With r2SCAN meta-GGA, we obtain for Ba1 Ge2 Hf1 O7 in #5 a magnitude of C_Q(Hf) of 1412 MHz, a maximum hafnium nuclear quadrupole resonance (NQR) frequency of 302 MHz, a V_zz(Ge) of -7.16 ×10²¹ V/m², a Ge quadrupolar asymmetry parameter η_Q of 0.95, a magnitude of C_Q(Ge) of 33.9 MHz and a maximum germanium nuclear quadrupole resonance (NQR) frequency of 5.22 MHz.
With r2SCAN meta-GGA, we obtain for indium(I) selenide (In2Se) in #164 a mean atomic volume of 27 A^3/atom.
Calculations on Ge1 Na2 S3 in #14 with derived from HSE06, and from the study of self-trapping (r2SCAN+rVV10, with the carrier's self-interaction removed) yield a calculated energy gap minus the level depth of the self-trapped hole polaron of 2.89 eV.
With r2SCAN with HSE06 band edges, we obtain for Sb on Te's site in Cu10Te4S13 in Cm (site 2a at 0.21 0 0.53, in the growth that favours it most) a formation energy ΔE_f with the Fermi level at the center of the bandgap of 0.19 eV.
Calculations on TlMnBr3 in Pm-3m (on the lattice of TlMnCl3) with EV93 (remark: doubtful) yield an electron band mass of 1.17 m_e.
With r2SCAN meta-GGA, we obtain for Ce1 Li2 P2 in #164 an energy offset between the first and second valence bands of 0.00 eV.
Calculations on In3 Sc2 Se6 Y1 in #12 with r2SCAN+rVV10 yield an Y RMS displacement per axis at 298 K of 0.103 Å, a Sc RMS displacement per axis at 298 K of 0.102 Å, an In RMS displacement per axis at 298 K of 0.194 Å and a Se RMS displacement per axis at 298 K of 0.105 Å.
With HSE06 + spin-orbit coupling, we obtain for electrons in Na2UO4 in Pbam (remark: The electrons are so heavy that they may hop rather than move in bands, which the calculation assumes) a Seebeck coefficient at 300 K and a carrier concentration of 1e+18 cm⁻³ of -829 μV K⁻¹, a Seebeck coefficient at 300 K and a carrier concentration of 1e+19 cm⁻³ of -630 μV K⁻¹, a Seebeck coefficient at 300 K and a carrier concentration of 1e+20 cm⁻³ of -432 μV K⁻¹ and a Seebeck coefficient at 300 K and a carrier concentration of 1e+21 cm⁻³ of -232 μV K⁻¹.